Calculated properties

compound & symmetry & system & method & result \\
\hline
Cd$_{0.75}$Fe$_{0.25}$Se & No. 186 & random substitutional alloy & r2SCAN+rVV10 & volume per atom 26.8 Å³/atom \\
wurtzite GaN & No. 186 & Be on the Ga site neighboring Sc on the Ga site & DFT-HSE06 & association energy for Fermi level at the valence band maximum (isolated defects minus complex) 0.13 eV; association energy for Fermi level in the middle of the gap (isolated defects minus complex) 0.07 eV; association energy for Fermi level at the conduction band minimum (isolated defects minus complex) 0.07 eV; association energy for neutral pair from neutral constituents (isolated defects minus complex) 0.13 eV \\
orthorhombic GeNb$_8$ & No. 69 & (1 0 0)-oriented surface, 9.2 Å film & r2SCAN+rVV10 & surface energy 2.41 J m⁻² \\
tetragonal As$_4$Mg$_2$SiSn & No. 82 & at 300 K & r2SCAN+rVV10 & upper cut-off frequency enclosing 50% of the integrated spectral thermal conductivity κ(ω) 38 cm⁻¹; upper cut-off frequency enclosing 90% of the integrated spectral thermal conductivity κ(ω) 96 cm⁻¹ \\
monoclinic Ag$_2$GeHgSe$_2$Te$_2$ & No. 5 & (1 0 0)-oriented surface & r2SCAN+rVV10 & surface ionization energy 5.09 eV \\
rhombohedral Na$_3$O$_3$SV & No. 161 & - & DFT-r2SCAN & pressure coefficient of the band gap dE_g/dP -1.9 meV/GPa; calculated band-gap deformation potential dE_g/d ln V 0.08 eV; calculated hydrostatic deformation potential of the lowest direct gap (dE/d ln V) 0.08 eV; K 39.6 GPa \\
monoclinic Ag$_5$Cu$_2$Pd$_5$ & No. 12 & - & DFT-r2SCAN & formation enthalpy -0.05 eV per atom \\
monoclinic Ag$_3$BiF$_6$ & No. 14 & - & DFT-r2SCAN & B/G ratio 6.36; speed of longitudinal sound waves 2.87 km/s; speed of sound (transverse waves) 1.03 km/s; mean sound velocity v$_m$ 1.17 km/s; Θ$_D$ 139 K; minimal lattice thermal conductivity (k$_{min}$) 0.43 W/(m·K) \\
rhombohedral Cl$_8$Cs$_6$Sn & No. 148 & 119Sn Mössbauer spectrum & r2SCAN+rVV10 & tin isomer shift referenced to SnO$_2$ or CaSnO$_3$ 4.35 mm/s; QS(Sn) -0.08 mm/s; Sn-site V$_{zz}$ 1.01 ×10²¹ V/m²; electric field gradient asymmetry η at the tin nucleus 0.00 \\
triclinic Ag$_2$F$_6$NiZn & No. 2 & - & r2SCAN+U & splitting between the top valence band and the next same-spin band 0.00 eV \\
orthorhombic F$_4$FeLi & No. 65 & - & r2SCANh & highest spin magnetic moment among all atomic sites 4.191 Bohr magnetons \\
monoclinic Al$_2$Cu$_3$GaSe$_6$ & No. 5 & H interstitial, in the growth that favours it most & r2SCAN with HSE06 band edges & formation energy (E$_F$ = E$_g$/2) 2.04 eV \\